According to GGA-PBEsol, TiPt6Pd in P4/mmm, tetragonal (at 10 gigapascals) has a lowest optical phonon frequency at Γ (imaginary shown as negative) of 93.28 cm^-1. According to r²SCAN, lanthanum oxyfluoride in P4/nmm, tetragonal (lattice fixed to that of PrOF) has a lowest optical phonon frequency at Γ (imaginary shown as negative) of 108.4 cm^-1. According to GGA-PBEsol, Cu2CdHfSe2Te2 in Fmm2, orthorhombic has a lowest optical phonon frequency at Γ (imaginary shown as negative) of 34.48 cm^-1. At the r²SCAN level, chalcostibite copper antimony disulfide in Pnma, orthorhombic (+2.4% strain applied along the [100] axis) shows a lowest optical phonon frequency at Γ (imaginary shown as negative) of 34.34 cm^-1. At the HSE level, ZrNbAs in I4/mmm (+0.8% biaxial strain in the (001) plane) shows a lowest optical phonon frequency at Γ (imaginary shown as negative) of 116.3 cm^-1. At the HSE level, AgCu2Ga in P4/mmm (on the lattice of RhCu2Ga) (remark: doubtful: differences from other cells or methods may come from unequal k-meshes, smearings or other settings) shows a lowest optical phonon frequency at Γ (imaginary shown as negative) of 107.3 cm^-1. At the HSE level, CaAg3Ga2 in Cmmm, orthorhombic shows a lowest optical phonon frequency at Γ (imaginary shown as negative) of 50.01 cm^-1. At the GGA-PBEsol level, B7P2As3Sb2 in R3m, rhombohedral shows a lowest optical phonon frequency at Γ (imaginary shown as negative) of 63.75 cm^-1. At the PET-OMat-S (machine-learned potential) level, SrAuSn2Si in I4mm, tetragonal shows a lowest optical phonon frequency at Γ (imaginary shown as negative) of 54.97 cm^-1. At the PET-OMAD-S (machine-learned potential) level, MoAu in P21/m, monoclinic shows a lowest optical phonon frequency at Γ (imaginary shown as negative) of 72.34 cm^-1. At the GGA-PBEsol level, LaYMo2N6 in Pm, monoclinic (-1.2% strain applied along the [001] axis) shows a lowest optical phonon frequency at Γ (imaginary shown as negative) of 47.34 cm^-1. At the AM05 level, Sr2TlTaO6 in Fm-3m, cubic shows a lowest optical phonon frequency at Γ (imaginary shown as negative) of -193.2 cm^-1, a one-third of the trace of the high-frequency dielectric tensor of 4.920, a directionally averaged long-wavelength refractive index of 2.218 and a refractive index difference n_e − n_o of 0.000. According to rev-vdW-DF2, AuSn2 in Pnnm (remark: doubtful: it relaxed to a cell whose proportions differ from the given one's by over 8%) has a lowest optical phonon frequency at Γ (imaginary shown as negative) of 48.68 cm^-1. At the r²SCAN level, ordered Cd0.5Hg0.5Te in R3m, rhombohedral shows a lowest optical phonon frequency at Γ (imaginary shown as negative) of 17.96 cm^-1. According to PET-OMat-S (machine-learned potential), NiCoGa2 in P4/mmm has a lowest optical phonon frequency at Γ (imaginary shown as negative) of 132.3 cm^-1. According to CHGNet 0.3.0 (machine-learned potential), MgTa2O5 in Cmcm, orthorhombic (remark: doubtful: it relaxed to a cell whose proportions differ from the given one's by over 8%) has a lowest optical phonon frequency at Γ (imaginary shown as negative) of -50.95 cm^-1. At the GGA-PBEsol level, Ca2MgO3 in P-3m1, trigonal shows a lowest optical phonon frequency at Γ (imaginary shown as negative) of 162.4 cm^-1. At the r²SCAN level, CsBeAs in P4/nmm, tetragonal shows a lowest optical phonon frequency at Γ (imaginary shown as negative) of 55.01 cm^-1. At the GGA-PBEsol level, In3AlNAs3 in Cm, monoclinic (lattice fixed to that of In3AlNP3) shows a lowest optical phonon frequency at Γ (imaginary shown as negative) of 13.97 cm^-1. According to LDA, AgZn2InO4 in I-42m, tetragonal has a lowest optical phonon frequency at Γ (imaginary shown as negative) of 37.90 cm^-1. According to rev-vdW-DF2, antimony selenoiodide in P3m1, trigonal has a lowest optical phonon frequency at Γ (imaginary shown as negative) of 71.21 cm^-1, an isotropic average of the lattice thermal conductivity tensor at 300 K of 2.226 W m⁻¹ K⁻¹, a κ_lat ⊥ c at 300 K of 2.924 W m⁻¹ K⁻¹ and an average lattice thermal conductivity of the isotopically pure crystal at 300 K of 2.235 W m⁻¹ K⁻¹. According to rVV10, PbSe in P63mc has a lowest optical phonon frequency at Γ (imaginary shown as negative) of 18.81 cm^-1. According to r2SCAN+D3(BJ), Bi2STeCl2 in P3m1, trigonal (uniaxially strained by +2% along [0001], zero transverse strain) has a lowest optical phonon frequency at Γ (imaginary shown as negative) of 17.65 cm^-1. According to r²SCAN, CsInCl2 in C2/c, monoclinic has a lowest optical phonon frequency at Γ (imaginary shown as negative) of 23.60 cm^-1, a one-third of the trace of the high-frequency dielectric tensor of 3.244 and a directionally averaged long-wavelength refractive index of 1.801. At the r²SCAN level, rock-salt sodium bromide ([110], [001] shear strain component = +2.25%) shows a lowest optical phonon frequency at Γ (imaginary shown as negative) of 138.2 cm^-1. At the HSE level, In4Ga2P3As3 in P3m1, trigonal (at 4 gigapascals) shows a lowest optical phonon frequency at Γ (imaginary shown as negative) of 31.69 cm^-1. At the GGA-PBEsol level, In2AlBP4 in Amm2, orthorhombic shows a lowest optical phonon frequency at Γ (imaginary shown as negative) of 53.01 cm^-1, an isotropic average of the lattice thermal conductivity tensor at 300 K of 13.65 W m⁻¹ K⁻¹ and an average lattice thermal conductivity of the isotopically pure crystal at 300 K of 13.71 W m⁻¹ K⁻¹. At the WC level, AlRhPdZn in F-43m, cubic shows a lowest optical phonon frequency at Γ (imaginary shown as negative) of 160.3 cm^-1. At the r²SCAN level, Ag5Al in P4/mmm, tetragonal (at 1.5 gigapascals) shows a lowest optical phonon frequency at Γ (imaginary shown as negative) of 57.18 cm^-1. According to r²SCAN, BaHfSe3 in P-1, triclinic has a lowest optical phonon frequency at Γ (imaginary shown as negative) of 24.35 cm^-1. According to r²SCAN, ordered Mg0.25Zn0.75Se in P-43m, cubic has a lowest optical phonon frequency at Γ (imaginary shown as negative) of 73.72 cm^-1. According to r²SCAN, Ga5N2As3 in I-4m2, tetragonal (remark: doubtful) has a lowest optical phonon frequency at Γ (imaginary shown as negative) of 64.48 cm^-1.